Computed values

- orthorhombic Sr₂Al₂O₅ (No. 46): r2SCAN hydrostatic bulk modulus 139 GPa
- SrTaO2N (Cc): r2SCAN hydrostatic bulk modulus 150 GPa
- cubic Si₆₄Se (No. 215): r2SCAN hydrostatic bulk modulus 93.5 GPa
- monoclinic NaAsS₂ (No. 14): r2SCAN hydrostatic bulk modulus 18.0 GPa
- tetragonal Hf₃ZrO₈ (No. 121): r2SCAN hydrostatic bulk modulus 191 GPa
- hydrophilite (calcium chloride): r2SCAN+rVV10 hydrostatic bulk modulus 28.4 GPa
- cubic InZr₄S₈ (No. 216): r2SCAN hydrostatic bulk modulus 50.0 GPa
- orthorhombic SrGa₄S₇ (No. 31): r2SCAN hydrostatic bulk modulus 22.3 GPa